DFT results

Crystal	Symmetry	Method	Net magnetic moment [μB/formula unit]
Sr3AlSb2P	Cmce	r2SCAN+rVV10	0.00
Be2GeO4	I-42d	DFT (PBEsol)	0.00
K3EuGe2O7	P63/mmc	DFT (r2SCAN)	6.00
Zr4Os7Ge6	Im-3m	DFT (r2SCAN)	0.00